With MACE-MPA-0 (machine-learned potential), we obtain for CsRe2O6 [Fd-3m] a volume of the conventional unit cell (72 atoms) of 1106 Å³ and a volume per atom of 15.35 Å³.
Calculations on rock-salt ScAs [Fm-3m] with DFT-PBE yield a unit cell volume (8 atoms) of 165.4 Å³.
Calculations on Ir2CuGa [Fm-3m] with DFT-HSE06 yield a conventional cell volume (16 atoms) of 213.0 Å³ and a volume per atom of 13.31 Å³.
Calculations on NbPdNO [P4/nmm] with DFT-PBEsol yield a unit-cell volume of 84.93 Å³ and a number of atoms in the cell of 8.
Calculations on In2Si2O7 [P21/m] with DFT-PBEsol yield a unit cell volume of 259.9 Å³ and a number of atoms in the cell of 22.
With vdW-DF2, we obtain for Cd3ZnSe4 [P-43m] a unit cell volume of 244.5 Å³ and a number of formula units Z of 1.
Calculations on Cd3GaN [Pm-3m] with RPBE yield a unit cell volume of 104.5 Å³ and a number of formula units Z of 1.
With DFT-r2SCAN, we obtain for Y2AsTe [R3m] a conventional cell volume (hexagonal axes) of 325.9 Å³ and a number of atoms in the cell of 12.
Calculations on MnI2Cl8 [P42/n] with r²SCAN+U+rVV10 yield a unit cell volume (Z = 2) of 667.5 Å³ and a volume per atom of 30.34 Å³.
With rigid-ion Morse (force field), we obtain for CaTiO3 [R3m] (remark: doubtful) a conventional cell volume (hexagonal axes, Z = 3) of 170.9 Å³ and a volume per atom of 11.39 Å³.
With DFT-r2SCAN, we obtain for LaInGeN2O2 [P3m1] a cell volume of 114.0 Å³, a number of formula units Z of 1 and a volume per atom of 16.29 Å³.
Calculations on SrCo2Ge2 [I4/mmm] with MACE-MPA-0 (machine-learned potential) yield a cell volume V (10 atoms) of 179.1 Å³.
Calculations on BaPa2Re2N8 [Pmma] with r²SCAN+rVV10 yield a volume of the unit cell (26 atoms) of 398.3 Å³.
With DFT-PBEsol, we obtain for MnFe3Pt2Ni2 [Amm2] a volume of the conventional unit cell of 197.9 Å³ and a number of atoms in the cell of 16.
With DFT-PBE, we obtain for KMo3S3 [P63/m] a unit cell volume (14 atoms) of 306.1 Å³.
With DFT (LDA), we obtain for scheelite-type BaWO4 [I41/a] a unit cell volume (Z = 4) of 380.5 Å³ and a volume per atom of 15.85 Å³.
Calculations on ZrMoMnOs [I-4m2] with PET-OMat-S (machine-learned potential) yield a volume of the unit cell of 125.2 Å³, a number of formula units Z of 2 and a volume per atom of 15.65 Å³.
Calculations on CsO3Cl [R3m] with DFT-PBEsol yield a unit cell volume (hexagonal axes) of 289.2 Å³ and a number of atoms in the cell of 15.
With BEEF-vdW, we obtain for Mo2C [P-3m1] a volume of the unit cell (Z = 1) of 37.89 Å³.
With DFT-PBEsol, we obtain for MoPt [P-6m2] a volume of the unit cell (2 atoms) of 29.98 Å³.
With r²SCAN+rVV10, we obtain for Ti3Mo3Co7 [R3m] a cell volume (hexagonal axes) of 482.5 Å³, a number of formula units Z of 3 and a volume per atom of 12.37 Å³.
Calculations on NbWMo2S8 [P-6m2] with DFT (LDA) yield a cell volume (12 atoms) of 206.3 Å³.
Calculations on Ti3V2WRh3Ga3 [Imm2] with HISS yield a conventional cell volume (Z = 2) of 346.3 Å³.
With PET-OMAD-S (machine-learned potential), we obtain for AgBiF4 [P4/mmm] a volume of the conventional unit cell (Z = 1) of 90.38 Å³ and a volume per atom of 15.06 Å³.
With BLYP, we obtain for Tl2Te [C2/c] (remark: it relaxed far from the starting structure) a unit cell volume of 5821 Å³, a number of formula units Z of 44 and a volume per atom of 44.10 Å³.
With PET-MAD-S 1.6 (machine-learned potential), we obtain for ZnS [P6422] a unit-cell volume of 106.4 Å³ and a number of formula units Z of 3.
Calculations on Ba3SiSeS3O [R3m] with MACE-MPA-0 (machine-learned potential) yield a unit cell volume (hexagonal axes) of 790.8 Å³ and a number of atoms in the cell of 27.
Calculations on ordered Hg0.25Zn0.75S0.25Se0.75 [Cm] with DFT-r2SCAN yield a conventional cell volume (16 atoms) of 374.7 Å³ and a volume per atom of 23.42 Å³.
Calculations on Ga2AlP2N [I-4m2] with DFT-PBEsol yield a unit cell volume of 203.4 Å³ and a number of atoms in the cell of 12.
Calculations on ordered W0.5Mo0.5SSe [Pm] with GFN1-xTB (tight binding) (remark: doubtful: it relaxed to a cell whose proportions differ from the given one's by over 8%) yield a unit-cell volume (6 atoms) of 108.2 Å³.
With DFT (LDA), we obtain for SiS2 [P6322] a conventional cell volume of 322.7 Å³, a number of atoms in the cell of 12 and a volume per atom of 26.89 Å³.
With PET-OMat-S (machine-learned potential), we obtain for Ru2Pt [P-6m2] a unit cell volume (Z = 2) of 86.40 Å³.